Simulation summary

K$_{2}$Sn$_{2}$O$_{3}$ (space group I2$_{1}$3) by r²SCAN → formation energy -1.6 eV per atom